Formula  Symmetry  Functional  Conventional cell volume (hexagonal axes) [Å³]  Number of atoms in the cell  Volume per atom [Å³]
Ge3 N8 Si1 Sn2  R3m, no. 160  r²SCAN  451.2  42  10.74